Calculated properties

[r²SCAN+rVV10] P63/mmc Mg(0001) on I-42d AgInS2(110) (remark: this method failed a lab check: work of separation): interfacial work of separation = 1.14 J m-2
[r²SCAN+rVV10] P-3m1 PtS2(0001) on R-3c Al2O3(0001): interfacial work of separation = 0.493 J m-2, smallest cross-interface atomic separation = 2.56 Å, interface dipole Δ = -0.345 eV
[r²SCAN+rVV10] Ag2SiS3(10-1) covered by GaSe(0001) [P63/mmc]: interfacial work of separation = 0.210 J m-2, smallest cross-interface atomic separation = 2.78 Å, interface dipole Δ = -0.402 eV
[r²SCAN+rVV10] Si(110) covered by BaSnO3(100), lattice match 2: interfacial work of separation = 2.68 J m-2, smallest cross-interface atomic separation = 1.66 Å, interface dipole Δ = -1.01 eV
[r²SCAN+rVV10] SrRuO3(100) covered by Co2MnSi(110): interfacial work of separation = 2.22 J m-2, smallest cross-interface atomic separation = 1.91 Å, ΔΦ (Co2MnSi relative to SrRuO3) = -0.14 eV
[r²SCAN+rVV10] cubic CdS(110) covered by GeS(001): interfacial work of separation = 0.29 J m-2, smallest cross-interface atomic separation = 2.60 Å, interface dipole Δ = -0.08 eV
[r²SCAN+rVV10] Rb3AuO(110) covered by LaAsTe(001): interfacial work of separation = 1.24 J m-2, smallest cross-interface atomic separation = 2.05 Å
[r²SCAN+rVV10] Ni(111) on Ti-terminated Ti3AlC2(0001) (312 MAX type) (remark: this method failed its lab check): interfacial work of separation = 5.33 J m-2, interfacial work of adhesion (bounded above by 2γ of the metal) = 4.94 J m-2, Young–Dupré contact angle = 0 degrees
[r²SCAN+rVV10] CaSe(100) covered by RuSi(100): interfacial work of separation = 1.07 J m-2, smallest cross-interface atomic separation = 2.67 Å, interface dipole Δ = 0.98 eV
[r²SCAN+rVV10] CaSc2O4(100) covered by WS2(0001): interfacial work of separation = 0.42 J m-2, smallest cross-interface atomic separation = 3.04 Å, interface dipole Δ = 0.28 eV
[r²SCAN+rVV10] Lu2O3(110) covered by trigonal La2O3(0001): interfacial work of separation = 1.44 J m-2, smallest cross-interface atomic separation = 2.12 Å, interface dipole Δ = 0.626 eV
[r²SCAN+rVV10] rhombohedral InSe(0001) covered by Y2C(0001) (remark: this method failed a lab check: work of separation): interfacial work of separation = 1.79 J m-2
[r²SCAN+rVV10] BaTe(100) covered by YB6(111) (remark: this method failed a lab check: work of separation): interfacial work of separation = 0.774 J m-2
[r²SCAN+rVV10] Immm Na2PtO2(001) on Pnma Ca2Si(100): interfacial work of separation = 1.37 J m-2, smallest cross-interface atomic separation = 2.20 Å, interface dipole Δ = -1.31 eV
[r²SCAN+rVV10] RuB2(100) covered by Mg(0001): interfacial work of separation = 2.44 J m-2, smallest cross-interface atomic separation = 2.38 Å, ΔΦ (Mg relative to RuB2) = -1.24 eV
[r²SCAN+rVV10] SrN2O6(111) covered by Ag(111) (remark: this method failed a lab check: work of separation): interfacial work of separation = 0.330 J m-2
[r²SCAN+rVV10] Sr2NBr(0001) covered by Rb2PtS2(011): interfacial work of separation = 0.20 J m-2, smallest cross-interface atomic separation = 3.37 Å, interface dipole Δ = -1.01 eV
[r²SCAN+rVV10] RuAl(100) covered by Ti3Al(10-10): interfacial work of separation = 6.68 J m-2, smallest cross-interface atomic separation = 2.41 Å, ΔΦ (Ti3Al relative to RuAl) = -0.824 eV
[r²SCAN+rVV10] V2B3(010) covered by ZrSi2(021): interfacial work of separation = 4.20 J m-2, smallest cross-interface atomic separation = 2.12 Å, ΔΦ (ZrSi2 relative to V2B3) = 0.73 eV
[r²SCAN+rVV10] BaZnOS(010) covered by δ-NbN(100) (remark: this method failed a lab check: work of separation): interfacial work of separation = 0.651 J m-2
[r²SCAN+rVV10] P63mc MgTe(11-20) on P4/nmm WO3(001): interfacial work of separation = 0.94 J m-2, smallest cross-interface atomic separation = 1.96 Å, interface dipole Δ = -0.51 eV
[r²SCAN+rVV10] Cmce Ba2PdF6(100) on P63/mmc BaAgP(10-10): interfacial work of separation = 1.25 J m-2, smallest cross-interface atomic separation = 2.57 Å
[r²SCAN+rVV10] Zn(0001) on Ti-terminated Ti2AlC(0001) (211 MAX type): interfacial work of separation = 3.57 J m-2, Young–Dupré contact angle = 0 degrees, interlayer distance at the interface = 2.26 Å
[r²SCAN+rVV10] Cu3Al(021) covered by TaB2(10-11): interfacial work of separation = 2.82 J m-2, smallest cross-interface atomic separation = 2.10 Å, ΔΦ (TaB2 relative to Cu3Al) = -0.308 eV
[r²SCAN+rVV10] Ba3V2O8(01-12) covered by Co2FeSi(110) (remark: this method failed a lab check: work of separation): interfacial work of separation = 0.85 J m-2
[r²SCAN+rVV10] Ru(10-10) covered by Ag3Sn(100), lattice match 4: interfacial work of separation = 3.18 J m-2, smallest cross-interface atomic separation = 2.67 Å, ΔΦ (Ag3Sn relative to Ru) = -0.365 eV
[r²SCAN+rVV10] TiN(001) on Hf-terminated SrHfO3(101) (orthorhombic perovskite type) (remark: this method failed a lab check: a work of adhesion's change between two substrates): interfacial work of separation = 2.52 J m-2, interfacial work of adhesion (bounded above by 2γ of the metal) = 2.52 J m-2
[r²SCAN+rVV10] F-43m GaN(100) on Fm-3m PbTe(100): interfacial work of separation = 1.93 J m-2, smallest cross-interface atomic separation = 2.39 Å, interface dipole Δ = -1.04 eV
[r²SCAN+rVV10] SrSiO3(100) covered by V3Sb(100) (remark: this method failed a lab check: work of separation): interfacial work of separation = 1.03 J m-2
[r²SCAN+rVV10] P21/m HfSe3(001) on Pnma CaTiO3(010), fit 3: interfacial work of separation = 0.433 J m-2, smallest cross-interface atomic separation = 2.97 Å, interface dipole Δ = -0.463 eV
[r²SCAN+rVV10] SrNb2O6(011) covered by CuSbS2(001): interfacial work of separation = 0.61 J m-2, smallest cross-interface atomic separation = 1.97 Å, interface dipole Δ = 1.21 eV
[r²SCAN+rVV10] cubic CdS(110) covered by CuGaTe2(110): interfacial work of separation = 1.05 J m-2, min. cross-interface atomic distance = 2.25 Å, interface dipole Δ = -0.11 eV